Al₂SrTe₄ in #97 by r2SCAN+rVV10 => heat capacity Cv at 50 K 79.1 J/(mol K), heat capacity Cv at 100 K 121.8 J/(mol K), heat capacity Cv at 200 K 154.0 J/(mol K), heat capacity Cv at 298 K 164.5 J/(mol K), heat capacity Cv at 600 K 172.2 J/(mol K), heat capacity Cv at 1000 K 173.6 J/(mol K)